{"formula": "ordered AgGaSe₁.₇₅S₀.₂₅", "sg": "P1, no. 1", "xc": "rev-vdW-DF2", "remark": "doubtful: it includes the strain energy of another functional's geometry", "formation energy referenced to the Pna21 phases of AgGaS₂ and AgGaSe₂ [meV/atom]": 1.238}
{"formula": "K₂HSI", "sg": "P2₁/m, no. 11", "xc": "PBEsol", "lowest Γ-point phonon frequency excluding acoustic modes (imaginary reported as negative) [cm⁻¹]": 31.62, "mean clamped-ion dielectric constant": 2.976, "zero-frequency electronic refractive index (directional average)": 1.725}
{"formula": "ordered LuSBr₀.₅Cl₀.₅", "sg": "Pmm2, no. 25", "xc": "HSE06", "computed monolayer bandgap Eg [eV]": 3.99}
{"formula": "TiNiSi-type YPdAl", "case": "(100) slab, Y termination above Al", "xc": "r²SCAN", "outward relaxation of surface Y atoms relative to the slab center [Å]": -0.20}
{"formula": "Ba₄SeCl₆", "sg": "Imm2, no. 44", "xc": "r²SCAN with spin–orbit coupling", "valence-band spin-splitting energy [meV]": 19, "k-linear spin-splitting coefficient of the valence band [eV Å]": 0.21, "conduction-band spin splitting Δc [meV]": 0.00}
{"formula": "Fm-3m Al(111) on Pnma Pt3Ge2(001)", "xc": "r²SCAN+rVV10", "work of separation [J m⁻²]": 2.47, "minimum atom–atom distance between film and substrate [Å]": 2.40, "contact potential Vc [eV]": -0.841}
{"formula": "LaRh₂Ga₃", "sg": "Cmcm, no. 63", "xc": "r²SCAN", "D(EF) [per eV per atom]": 0.48}
{"formula": "Rb₃Ac₃HfO₈", "sg": "R-3m, no. 166", "xc": "HSE06", "computed energy gap [eV]": 3.84}
{"formula": "Y₆Cu₂C", "sg": "P2₁/c, no. 14", "xc": "r²SCAN", "per-atom electron population of the occupied Y(4d) states": 2.0, "centre of gravity of the occupied Y 4d states with respect to the Fermi energy [eV]": -1.40, "per-atom electron population of the occupied Cu(3d) states": 9.7, "centre of gravity of the occupied Cu 3d states with respect to the Fermi energy [eV]": -3.17, "per-atom electron population of the occupied C(2p) states": 3.4, "centre of gravity of the occupied C 2p states with respect to the Fermi energy [eV]": -2.14}
{"formula": "SrAg₂Te₂", "sg": "P-3m1, no. 164", "xc": "r²SCAN+rVV10", "remark": "without LO-TO splitting", "top zone-centre optical mode [cm⁻¹]": 133}
{"formula": "Na₄SrHg₃F₁₂", "sg": "Im-3, no. 204", "xc": "r²SCAN", "conduction-band density-of-states effective mass [m_e]": 0.70, "effective density of states in the conduction band at 300 K [cm⁻³]": 1.5e+19, "energy offset of the second conduction band from the first [eV]": 1.77, "energy offset between the first and second valence bands [eV]": 0.00}
{"formula": "Ta2Nb2In", "sg": "I4/mmm", "xc": "r²SCAN with the coupling to phonons", "r2SCAN Sommerfeld coefficient [mJ/(mol K²)]": 14.03}